{"formula": "Ni9ZnSb2", "sg": "I4/mmm", "case": "I4/mmm order with 56% unlike pairs", "xc": "r2SCAN+rVV10", "remark": "doubtful: it includes the strain energy of another functional's geometry", "ΔE vs. P4/mmm order [meV per atom]": 0.043}